Calculated properties

G0W0@HSE06 with spin-orbit coupling predicts that zinc blende gallium bismuthide has an E_inv (G0W0, negative for inverted bands) of -1.85 eV and a classification margin from one-shot GW of 1.85 eV.
r2SCAN+rVV10 predicts that BaPuCl4 (C2/c) has a μ_Pu of 5.38 μ_B.
HSE predicts that ZnIn2GeAs4 (I-42m) has a mean atomic volume of 25.5 Å3/atom.
r2SCAN+rVV10 with HSE06 band edges predicts that a substitutional phosphorus impurity at the silicon site in stannite-type Cu2HgSiTe4 (Δμ at the growth limit of lowest defect ΔHf) has a formation energy at the VBM for charge state +1 of 1.04 eV, a formation energy at the VBM for charge state 0 of 1.62 eV and a formation energy at the VBM for charge state -1 of 2.53 eV.
r²SCAN predicts that RuB (P-6m2) has a Raman shift of the strongest line of 544 cm⁻¹.
r²SCAN predicts that MgNiIn5 (P4/mmm) has a bare Drude plasma energy of 7.06 eV, a lowest plasmon energy of 11.75 eV, a Q_LSP (−ε′/ε″) at 633 nm of 0.91, a solar absorptance αs (opaque) of 21 %, a T_vis of a 10 nm film of 15 % and a spectral extent of optical hyperbolicity of 0.00 eV.
r²SCAN predicts that VFeRu2 (Fm-3m) has an interband ε2 at 3 eV of 34 and an interband ε2 at 5 eV of 10.
r2SCAN+rVV10 gives C10H14CoN2O10P2 (P2_1/c) a 2p orbital population per C atom (occupied states) of 2.6, a barycentre of the filled part of the C 2p band referenced to the valence band edge Ev of -5.89 eV, a 3p orbital population per P atom (occupied states) of 1.2, a barycentre of the filled part of the P 3p band referenced to the valence band edge Ev of -7.09 eV, a 2p orbital population per O atom (occupied states) of 4.9 and a barycentre of the filled part of the O 2p band referenced to the valence band edge Ev of -4.82 eV.
r2SCAN+U gives NiCrO(PO4) (C2/c) a maximum phonon frequency of 1177 cm⁻¹, an ωLO,max at Γ of 1151 cm⁻¹, a phonon band centre of 476 cm⁻¹, a Debye temperature θD from the average phonon frequency of 914 K, a largest phonon band gap of 322 cm⁻¹ and a vibrational zero-point energy of 88.6 meV per atom.
GGA-PBEsol predicts that Cu2SiS2Te (Imm2) has a mean atomic volume of 19.6 Å3/atom.
PBEsol with the coupling to phonons gives Ge2Se3 (P-3m1) a γ of 7.83 mJ/(mol K²).
r²SCAN gives Pd5Zn4In (P4/mmm) a Pd 4d projected DOS at the Fermi level (states/eV per Pd atom) of 0.23, a Zn 3d projected DOS at the Fermi level (states/eV per Zn atom) of 0.007, an In 5s projected DOS at the Fermi level (states/eV per In atom) of 0.081 and an In 5p projected DOS at the Fermi level (states/eV per In atom) of 0.37.
HSE gives FrRb2PtO4 (Immm) a calculated direct band gap of 2.22 eV.
r2SCAN+rVV10 gives Pnnm Pd2B(110) on P-3m1 SrMg2N2(0001) (remark: this method failed a lab check: work of separation) a work per unit area to separate the interface into two free surfaces of 1.72 J/m^2.
HSE gives PbZr3O8 (I-42m) an ε∞ of 5.01, a refractive index n of 2.24, a birefringence of 0.132, an optical reflectivity at photon energies below Eg of 0.146 and an αe of 19.2 Å³ per formula unit.
r²SCAN predicts that WPt (Amm2) has a W 5d projected DOS at the Fermi level (states/eV per W atom) of 0.68 and a Pt 5d projected DOS at the Fermi level (states/eV per Pt atom) of 0.32.
GGA-PBEsol gives RbYSSe (R3m) a mean atomic volume of 27.9 Å3/atom.
r2SCAN + SOC predicts that ordered Sn0.2Ge0.8Te0.8Se0.2 (R3m) (remark: The undoped crystal's own electrons and holes change the coefficient by 10 μV/K or more up to 10¹⁸ per cm³ at 600 K and up to 10¹⁹ at 900 K, and the second set's often at heavier doping and lower temperature too. Those values hang on the gap, and on giving electrons and holes the same relaxation time. r2SCAN usually makes a gap too narrow. HSE06 gives these bands a gap of 0.61 eV) has a carrier concentration n = p in the undoped material at 300 K of 1.5e+15 cm⁻³, a carrier concentration n = p in the undoped material at 600 K of 5e+17 cm⁻³ and a carrier concentration n = p in the undoped material at 900 K of 5.4e+18 cm⁻³.
r²SCAN gives CrSi2-type niobium digermanide a pressure dependence ∂νi/∂P of the highest-frequency vibration of 2.8 cm-1/GPa, a Grüneisen constant of the highest-frequency vibration of 1.65, a minimum mode Grüneisen parameter for frequencies at or above 50 cm-1 of 0.7 and a modulus of volume elasticity of 153 GPa.
r2SCAN+U shifted to the HSE06 gap predicts that Sr2YCo2GaO7 (Ima2) has a refractive index n along [100] at λ = 589 nm of 2.00, an index of refraction along b at a wavelength of 589 nm of 2.02 and a refractive index n in the crystallographic c direction at λ = 589 nm of 2.02.
LDA gives Hf3Zn2In (P4/mmm) a DOS within ~0.4 eV of EF of 0.765 states/eV per atom.
BLYP gives IrPtSi (F-43m) a frequency of the lowest Γ-point optical mode (negative values denote imaginary frequencies) of 165.4 cm⁻¹.
r²SCAN predicts that SrPdCuAl5 (Imm2) has a 4d orbital population per Pd atom (occupied states) of 9.4, an EF-referenced center of mass of the occupied Pd 4d partial DOS of -4.38 eV, a 3d orbital population per Cu atom (occupied states) of 9.7, an EF-referenced center of mass of the occupied Cu 3d partial DOS of -4.04 eV, a 3p orbital population per Al atom (occupied states) of 2.3 and an EF-referenced center of mass of the occupied Al 3p partial DOS of -3.39 eV.
r²SCAN gives SrAu2Ga2 (P4/nmm) a one-dimensional rms displacement of Sr atoms at 0 K of 0.045 Å, a one-dimensional rms displacement of Au atoms at 0 K of 0.039 Å and a one-dimensional rms displacement of Ga atoms at 0 K of 0.047 Å.
HSE predicts that migration of the carbon interstitial in rhombohedral lithium tantalate (-2 charge state) (remark: The lowest form's or the saddle's largest moves, in the smaller cell and then in HSE06, add up to over 0.8 Å, so HSE06's value is less sure) has a migration barrier in all three dimensions of 1.12 eV.
PET-OMat-S (machine-learned potential) predicts that CrBO4 (I-4) has a mean atomic volume of 13.2 Å3/atom.
r²SCAN predicts that CoAl/AlP(001) has an energy per unit interface area of 1.46 J/m^2.
GGA-PBEsol gives hR24-tungsten triboride (remark: without LO-TO splitting) a highest Γ-point phonon frequency of 980 cm⁻¹.
r²SCAN predicts that a substitutional gold impurity at the palladium site (site 2 of 4) in Pd9AgBi2 (P4/mmm) (1-in-18 replacement) has a substitution energy E_sub of 0.22 eV.
r²SCAN gives CaRhZn2Ga (Imm2) a shear modulus G of 23.4 GPa, an E of 64.0 GPa, a Poisson's ratio ν of 0.37, a ρ_calc of 6.37 g/cm^3, a bulk modulus under hydrostatic loading of 77.4 GPa and a universal anisotropy index (5G_V/GR + KV/KR − 6) of 2.1.
r²SCAN predicts that TaNi12Ge3 (P4/mmm) has a 5d orbital population per Ta atom (occupied states) of 4.1, an EF-referenced center of mass of the occupied Ta 5d partial DOS of -3.98 eV, a 3d orbital population per Ni atom (occupied states) of 8.9, an EF-referenced center of mass of the occupied Ni 3d partial DOS of -2.28 eV, a 4s orbital population per Ge atom (occupied states) of 1.5 and an EF-referenced center of mass of the occupied Ge 4s partial DOS of -10.03 eV.
r²SCAN gives ScV3Ru4 (P4/mmm) an elastic tensor component C11 of 338 GPa, an elastic tensor component C12 of 187 GPa, an elastic tensor component C13 of 147 GPa, an elastic tensor component C33 of 290 GPa, an elastic tensor component C44 of 83.3 GPa and an elastic tensor component C66 of 120 GPa.